Calculated properties

| Compound | Space group | System | Theory | Remark | Result | lab value |
|---|---|---|---|---|---|---|
| Y4PAsBi2 | P2/m, no. 10 | - | rev-vdW-DF2 | - | mean density of states in a window of roughly ±0.2 eV centred on EF 0.200 states/eV per atom | - |
| a-Ta2O5-HfO2-Y2O3 (30.5 mol% HfO2 and 11.9 mol% Y2O3, balance Ta2O5) | - | - | r2SCAN+rVV10 | a learned potential made the glass; this method failed its lab check; its conductivities tend to be low | κAF at 100 K 0.371 W/mK; κAF at 150 K 0.499 W/mK; κAF at 200 K 0.593 W/mK; κAF at 250 K 0.662 W/mK; κAF at 400 K 0.780 W/mK; κAF at 500 K 0.819 W/mK | - |
| CsCl-type PtAl | - | - | EAM (force field) | - | cell volume per atom 15 Å³/atom | - |
| BaRu2O6 | P-31m, no. 162 | - | PBEsol+U | - | highest polar longitudinal optical phonon frequency 648 cm-1 | - |
| a-Si0.82Zr0.18O0.49N | - | - | r2SCAN+rVV10 | a learned potential made the glass | isochoric specific heat capacity from harmonic phonons at 100 K 0.177 J/(g K); isochoric specific heat capacity from harmonic phonons at 150 K 0.306 J/(g K); isochoric specific heat capacity from harmonic phonons at 200 K 0.421 J/(g K); isochoric specific heat capacity from harmonic phonons at 250 K 0.520 J/(g K); isochoric specific heat capacity from harmonic phonons at room temperature 0.602 J/(g K); isochoric specific heat capacity from harmonic phonons at 400 K 0.724 J/(g K) | - |
| TiTa5Mo6 | Immm, no. 71 | - | DFT (r2SCAN) | - | imaginary dielectric function ε2 (interband only) at 3 eV 19; imaginary dielectric function ε2 (interband only) at 5 eV 18 | - |
| Pd2InSb | P21/c, no. 14 | - | DFT-PBEsol | without LO-TO splitting | highest optical phonon frequency at Γ 198 cm-1 | - |
| TiRhCoPb | F-43m | - | DFT (r2SCAN) | not the ground state | mean density of states in a window of roughly ±0.2 eV centred on EF 0.203 states/eV per atom; ⟨vF⟩ 2.791 10⁵ m/s; spin polarisation near the Fermi level 91.69 %; shear modulus (VRH average) 49.96 GPa; Hill Young's modulus EH 136.0 GPa; c11 199.7 GPa | - |
| C8H24Cl2S2Sb2Sn | P21/c, no. 14 | - | r2SCAN+rVV10 | - | calculated minimum direct band gap with spin-orbit coupling 3.51 eV | - |
| Au2ZrSn | I4/mmm | - | DFT (r2SCAN) | - | Drude plasma energy ħΩ_p 5.70 eV; r.m.s. Fermi speed 7.72 ×10⁵ m/s; ρλ 12.4 ×10⁻¹⁶ Ω m²; lowest free-carrier plasma energy 5.32 eV; maximum plasma frequency 6.39 eV; figure of merit ρλ along the optimal transport axis 10.4 ×10⁻¹⁶ Ω m² | - |
| rubidium aluminate (RbAlO2) | Fd-3m, no. 227 | - | DFT (r2SCAN) | - | minimum Al–O interatomic distance 1.74 Å; minimum Rb–O interatomic distance 3.33 Å | - |
| Au3Zn4Ga | P4/mmm, no. 123 | - | DFT (r2SCAN) | - | ⟨q_Bader⟩(Au) -0.66 e; ⟨q_Bader⟩(Zn) 0.45 e; ⟨q_Bader⟩(Ga) 0.17 e | - |
| Pb6SeS5 | P-62m, no. 189 | - | hybrid DFT (HSE06) | doubtful: the cell and its end members may not have kept one structure | mixing energy relative to PbS and PbSe in the P63/mmc structure 3.385 meV atom⁻¹ | - |
| CaSi(BO3)2 | R-3, no. 148 | P on the Si site, under the most favorable growth conditions for the defect | r2SCAN with HSE06 band edges | - | E_f(q = +1, EF = E_VBM) -1.84 eV; E_f(q = 0, EF = E_VBM) 4.29 eV; E_f(q = -1, EF = E_VBM) 8.87 eV | - |
| NbCl4 | C2/m | - | r2SCAN+rVV10 | - | convex hull distance ΔE_hull 0.0 meV atom⁻¹; energy of cohesion 4.02 eV atom⁻¹; volumetric mass density 3.21 g/cc | density = 3.2 g/cm³ (monoclinic, 298 K) |
| Li2Sn2S3 | R-3m, no. 166 | (01-15) surface plane | r2SCAN+rVV10 | - | E_surf 0.3 J m-2 | - |
| tetragonal AlGaAs2(112) [zincblende (110)]/cubic perovskite RbCaF3(110) stack | - | - | r2SCAN+rVV10 | - | interfacial work of separation 1.08 J m-2; d_min (film–substrate) 1.77 Å; interface dipole barrier 1.49 eV | - |
| Zr6IrAu | I4/mmm | - | DFT (r2SCAN) | - | mean Zr Bader volume 19.2 Å^3; mean Ir Bader volume 26.4 Å^3; mean Au Bader volume 24.3 Å^3 | - |
| NdNi2Al3 | P6/mmm, no. 191 | - | DFT (r2SCAN) | - | average interband ε₂ between 800 and 2500 nm 18 | - |
| Na4PaU3N8 | R-3m, no. 166 | - | DFT (r2SCAN) | - | m* of holes parallel to the (001) plane 8.0 m_e; hole effective mass along the c axis 13 m_e | - |
| Sr2CaIn2As4 | C2/m | electrons | r2SCAN + spin-orbit coupling | The undoped crystal's own electrons and holes change the coefficient by 10 μV/K or more up to 10¹⁸ per cm³ at 600 K and up to 10¹⁹ at 900 K, and the second set's often at heavier doping and lower temperature too. Those values hang on the gap, and on giving electrons and holes the same relaxation time. r2SCAN usually makes a gap too narrow. HSE06 gives these bands a gap of 0.73 eV | Seebeck coefficient at room temperature and a carrier concentration of 1e+18 cm⁻³ -401 μV K⁻¹; Seebeck coefficient at room temperature and a carrier concentration of 1e+19 cm⁻³ -210 μV K⁻¹; Seebeck coefficient at room temperature and a carrier concentration of 1e+20 cm⁻³ -79 μV K⁻¹; Seebeck coefficient at room temperature and a carrier concentration of 1e+21 cm⁻³ -19 μV K⁻¹ | - |
| GaBN2 | R3m, no. 160 | - | GW (G0W0 from PBEsol) | - | calculated minimum vertical band gap 4.821 eV | - |
| LaSbSe | P4/nmm, no. 129 | - | r2SCAN+rVV10 | - | imaginary dielectric function ε2 (interband only) at 0.5 eV 0.84; imaginary dielectric function ε2 (interband only) at 1 eV 11; imaginary dielectric function ε2 (interband only) at 1.25 eV 11; imaginary dielectric function ε2 (interband only) at 1.5 eV 5.2; imaginary dielectric function ε2 (interband only) at 2 eV 3.7 | - |
| CrB-type scandium monosilicide | - | (0 1 0) surface plane | DFT (r2SCAN) | - | E_surf 1.2 J m-2 | - |